{"formula": "HgIn4P4S", "sg": "R3m", "case": "(10-11) surface", "xc": "DFT (r2SCAN)", "surface energy [J/m2]": 0.80}
{"formula": "Sb(N₃)₃", "sg": "P-1", "case": "(10-1) face", "xc": "r2SCAN+rVV10", "surface energy [J/m2]": 0.24}
{"formula": "orthorhombic BaGe₂", "case": "(100) face, terminated by Ba over Ge", "xc": "DFT (r2SCAN)", "surface energy [J/m2]": 0.51}
{"formula": "Cs₂CuAuCl₂Br₄", "sg": "I4/mmm", "case": "(100) face, film thickness 14.9 Å", "xc": "PET-MAD-S 1.6+D3(BJ) (machine-learned potential)", "surface energy [J/m2]": 0.26}
{"formula": "CdZn₂S₃", "sg": "Cc", "case": "(22-1) face", "xc": "DFT (r2SCAN)", "remark": "may be polar", "surface energy [J/m2]": 0.68}
{"formula": "infinite-layer SrFeO₂", "sg": "P4/mmm", "case": "(101) face", "xc": "DFT (r2SCAN)", "surface energy [J/m2]": 0.95}
{"formula": "Nd2Fe3CoSi4", "sg": "C222", "case": "(131) surface", "xc": "DFT (r2SCAN)", "surface energy [J/m2]": 1.46}
{"formula": "In4GeAs2S", "sg": "I-4", "case": "(110) surface", "xc": "r2SCAN+rVV10", "surface energy [J/m2]": 0.71}
{"formula": "Be4Ni3Al5O16", "sg": "P1", "case": "(001) surface", "xc": "DFT (r2SCAN)", "remark": "may be polar", "surface energy [J/m2]": 1.89}
{"formula": "Mo3Ni3N", "sg": "Fd-3m", "case": "(100) surface", "xc": "r2SCAN+rVV10", "surface energy [J/m2]": 3.24}
{"formula": "CdInSbTe", "sg": "R3m", "case": "(10-14) face", "xc": "r2SCAN+rVV10", "surface energy [J/m2]": 0.57}
{"formula": "Cs2PdTe2", "sg": "Pmmn", "case": "(100) surface", "xc": "r2SCAN+rVV10", "surface energy [J/m2]": 0.44}
{"formula": "Ag2HgGeSe4", "sg": "I-42m", "case": "(001) surface", "xc": "r2SCAN+rVV10", "surface energy [J/m2]": 0.34}
{"formula": "KVO₃", "sg": "Pbcm", "case": "(120) face, terminated by O over O and O", "xc": "DFT (r2SCAN)", "surface energy [J/m2]": 0.27}
{"formula": "ZrNb₃Mn₈", "sg": "Cm", "case": "(111) face", "xc": "DFT (r2SCAN)", "surface energy [J/m2]": 2.28}
{"formula": "ScPt₅Zn₄", "sg": "P4/mmm", "case": "(101) face, film thickness 11.4 Å", "xc": "PET-OMat-S (machine-learned potential)", "surface energy [J/m2]": 1.49}
{"formula": "KSr2RuO5", "sg": "Immm", "case": "(010) surface, 9.1 Å film", "xc": "SevenNet-l3i5 (machine-learned potential)", "remark": "not the ground state", "surface energy [J/m2]": 0.87}
{"formula": "Cs₂CdPb", "sg": "Cmcm", "case": "(100) face", "xc": "r2SCAN+rVV10", "surface energy [J/m2]": 0.23}
{"formula": "HfTiGe₄", "sg": "Amm2", "case": "(010) face, film thickness 7.4 Å", "xc": "PET-MAD-S 1.6 (machine-learned potential)", "surface energy [J/m2]": 1.63}
{"formula": "PrPd₂Si₂", "sg": "I4/mmm", "case": "(112) face", "xc": "DFT (r2SCAN)", "surface energy [J/m2]": 1.36}
{"formula": "V2MnCo3", "sg": "P-3m1", "case": "(0001) surface", "xc": "r2SCAN+rVV10", "surface energy [J/m2]": 2.85}
{"formula": "MgHgZn₂S₄", "sg": "I-42m", "case": "(103) face", "xc": "r2SCAN+rVV10", "surface energy [J/m2]": 0.74}
{"formula": "Al₃AsS₃", "sg": "Cm", "case": "(001) face", "xc": "DFT (r2SCAN)", "remark": "may be polar", "surface energy [J/m2]": 0.79}
{"formula": "Ag₂Mg₇Cd₄I₁₈Br₆", "sg": "P312", "case": "(10-11) face", "xc": "r2SCAN+rVV10", "surface energy [J/m2]": 0.23}